First-principles data

Crystal  Space group  Method  Temperature coefficient of resistance (TCR) at 300 K [% per K]  Volume resistivity at 77 K [μΩ cm]  Electrical resistivity ρ at 300 K of a 8 nm wire oriented along the most favourable of the three axes [μΩ cm]  Current-weighted electron mean free path at 300 K [nm]  Drude lifetime τ_D at T = 300 K [fs]  Electronic contribution to the thermal conductivity at 300 K (Wiedemann–Franz law) [W/m-K]
La-Pd-In compound LaPdIn4  Cmcm, #63  DFT-r2SCAN  0.34  5.4  40  9.0  11  29
La-Rh-Au compound La2Rh2Au  Cmmm, #65  PBEsol with spin–orbit coupling  0.34  14  57  4.0  6.9  12
Sr-Pt-Al compound SrPt3Al2  P6/mmm, #191  PBEsol with spin–orbit coupling  0.36  2.5  10  16  15  56
calcium rhodium germanide (CaRh2Ge2)  I4/mmm, #139  DFT-r2SCAN  0.36  2.0  23  15  20  56
Pt-Sn compound Pt3Sn4  R-3m, #166  PBEsol with spin–orbit coupling  0.34  3.4  26  9.2  9.5  46
Hf-Pd-Ga compound HfPdGa  P-62c, #190  PBEsol with spin–orbit coupling  0.34  44  100  2.0  7.3  3.4
scandium palladium silicide (ScPdSi)  Pnma, #62  DFT-r2SCAN  0.36  12  52  3.1  6.8  10
C49 TiSi2  -  DFT-r2SCAN  0.44  1.0  32  14  26  43
B1 TaC  -  PBEsol with spin–orbit coupling  0.40  2.3  20  4.6  4.7  48
strontium gold germanide (SrAu3Ge)  P4/nmm, #129  DFT-r2SCAN  0.34  14  55  2.6  3.0  13
scandium palladium antimonide (ScPd6Sb)  P4/mmm, #123  PBEsol with spin–orbit coupling  0.35  5.3  58  11  19  27
CoSbTe  Pmn21, #31  PBEsol with spin–orbit coupling  0.38  3.3  49  18  36  30
niobium telluride (Nb2Te)  P4/nmm, #129  DFT-r2SCAN  0.35  32  160  2.3  5.0  4.1
Zr-Tc compound ZrTc2  P63/mmc, #194  DFT-r2SCAN  0.35  16  90  1.4  3.5  8.2
titanium tantalum carbide (Ti7TaC8)  Fm-3m, #225  DFT-r2SCAN  0.53  0.66  24  14  18  55
α-WB  I41/amd  DFT-r2SCAN  0.40  1.9  25  7.6  9.3  49
LaNiZnSn2  P4/nmm  PBEsol with spin–orbit coupling  0.35  4.2  35  9.8  14  34
CaYS2  R-3m  DFT-r2SCAN  0.37  3.1  39  7.9  10  33
Y-Sc-In compound YScIn6  P4/mmm, #123  DFT-r2SCAN  0.35  2.9  31  8.6  8.6  47
strontium palladium phosphide (SrPdP)  P63/mmc, #194  DFT-r2SCAN  0.36  4.4  27  7.0  8.2  28
Zr2Pd3Cu  P4mm  DFT-r2SCAN  0.35  2.0  27  19  27  65
Sc-Mg-Ga compound Sc2MgGa2  P4/mbm, #127  DFT-r2SCAN  0.37  6.0  37  4.3  9.8  18
Sr-Ir-Ga compound Sr3Ir4Ga4  I-43m, #217  DFT-r2SCAN  0.35  15  120  4.3  12  9.4
trigonal SrGe2  -  DFT-r2SCAN  0.36  9.4  140  27  35  13